[Meep, on r2SCAN+rVV10] GaSn2Sb (I-42d): contrast of the mask's dense lines = 92.8 %, mask's difference in best focus between two pitches = 16.4 nm